Calculated properties

Calculations on the Se–Ga complex in a silicon layer with a thickness of 2 µm and a doping concentration of 1.2×10^15 cm^-3 with PBE plus HSE06's difference at one k-point, with HSE06 band edges yield an energy of the first level measured from the valence-band edge of 0.905 eV and an energy distance from the last level up to the conduction band of 0.249 eV.